First-principles data

Ti2RhAl3 (P6_3/mmc, hexagonal) by r2SCAN => EFG tensor eigenvalue Vzz for Ti 0.15 ×10²¹ V/m², ηQ(Ti) 0.00, size of the Ti NMR quadrupolar coupling CQ 0.912 MHz, frequency of the uppermost Ti NQR line 0.195 MHz, EFG tensor eigenvalue Vzz for Rh 1.72 ×10²¹ V/m², ηQ(Rh) 0.00
wurtzite AlN (P6_3mc, hexagonal), oxygen-nitrogen pair (O_N–N_i) by HSE06 (remark: O_N–N_i(+3) is lower with its parts further apart; the host may rearrange around O_N–N_i(+3)) => binding energy Eb (isolated defects minus complex) for (O_N-N_i)^{•••} formed from O_N^{•} + N_i^{••} -1.58 eV